Simulation summary

DFT-r2SCAN run on TaTi3C4 in Cmmm, No. 65, neutral vacancy on the carbon sublattice (V(C)) (next to 2 Ta and 4 Ti), 32-atom cell finished: mean radial displacement of the defect's first coordination shell (positive outward) = 0.083 Å, maximum atomic displacement in the host lattice = 0.093 Å
DFT-HSE06 run on Cs2VBr6 in Fm-3m, No. 225, antimony-for-vanadium substitution (Sb(V)), 1 in 4 finished: cell spin magnetic moment = 4 μ_B, max. atomic spin moment m_s = 1.389 μ_B
WC run on V4Pt5Au in P4/mmm, No. 123 finished: average DOS within approximately ±0.2 eV of the Fermi level = 0.710 states/eV per atom
r²SCAN + spin-orbit coupling run on HfVPd6 in P4/mmm, No. 123 finished: spin magnetization = 0.15 T